DFT results

| Crystal | Space group | Theory | Remark | Result | measured |
|---|---|---|---|---|---|
| cubic TiCoNiSi | #216 | r²SCAN | With all its spins parallel, the crystal lies 52 meV per spin above this order in r2SCAN, which is far more than in the model. So its spins don't follow the model, and none of these values can be relied on | mean-field critical temperature 151 K | - |
| La3Ag2Sn | Cmmm | r²SCAN | - | mean-field critical temperature 96 K; paramagnetic Curie temperature θp 96 K; width of the magnon spectrum 333 meV | - |
| tetragonal Sc2Mg2Ti | #139 | r²SCAN | The state that began with all its spins parallel has lost its moments, and lies 107 meV per spin above this order in r2SCAN, which is far less than parallel spins do in the model. So its spins don't follow the model, and none of these values can be relied on | mean-field critical temperature 865 K; paramagnetic Curie temperature θp -871 K; width of the magnon spectrum 395 meV; maximum spin-wave velocity 130 km/s | - |
| orthorhombic NiRh3Ga | #63 | r²SCAN | - | mean-field critical temperature 299 K | - |
| rhombohedral Bi2AlCrO6 | #146 | r²SCAN+U | - | mean-field critical temperature 2.5 K; paramagnetic Curie temperature θp -6.3 K | - |
| cubic Fr2TcBr6 | #225 | r²SCAN+rVV10 | - | mean-field critical temperature 13 K; paramagnetic Curie temperature θp -39 K; width of the magnon spectrum 4.5 meV; maximum spin-wave velocity 3.7 km/s | - |
| trigonal Cs3KCd2F9 | #164 | r²SCAN | - | mean-field critical temperature 213 K; paramagnetic Curie temperature θp 209 K; width of the magnon spectrum 1580 meV | - |
| tetragonal Ag3F4 | #139 | r²SCAN | - | mean-field critical temperature 208 K; paramagnetic Curie temperature θp 152 K; width of the magnon spectrum 1680 meV | - |
| TlFeSe2 | C2/m | r²SCAN | - | mean-field critical temperature 1920 K; paramagnetic Curie temperature θp -2280 K; width of the magnon spectrum 235 meV; maximum spin-wave velocity 97 km/s | - |
| monoclinic KLiMnN2 | #12 | r²SCAN | - | mean-field critical temperature 1500 K; width of the magnon spectrum 531 meV | - |
| orthorhombic Ba2CuO3 | #71 | r²SCAN | - | mean-field critical temperature 423 K; paramagnetic Curie temperature θp -301 K; width of the magnon spectrum 516 meV; maximum spin-wave velocity 320 km/s | - |
| rhombohedral ferric sulphate | - | r²SCAN+U | - | mean-field critical temperature 56 K; paramagnetic Curie temperature θp -85 K | Fe2(SO4)3 (phase not stated): Curie-Weiss temperature -79.5 K |
| orthorhombic Ti2AuZn | #47 | r²SCAN | - | mean-field critical temperature 378 K; paramagnetic Curie temperature θp 299 K; width of the magnon spectrum 428 meV; minimum magnon velocity v_min 13 km/s | - |
| CaNi(SO4)2 | C2/m | r²SCAN+U | - | mean-field critical temperature 8.9 K; paramagnetic Curie temperature θp -9.5 K; width of the magnon spectrum 2.4 meV; maximum spin-wave velocity 1.8 km/s | - |
| orthorhombic CaMn2AsN | #63 | r²SCAN | - | mean-field critical temperature 1490 K; paramagnetic Curie temperature θp -2790 K; width of the magnon spectrum 236 meV; maximum spin-wave velocity 81 km/s | - |
| Cs4MoF7 | C2/m | r²SCAN+U | - | mean-field critical temperature 74 K; paramagnetic Curie temperature θp -74 K; width of the magnon spectrum 13 meV; maximum spin-wave velocity 8.1 km/s | - |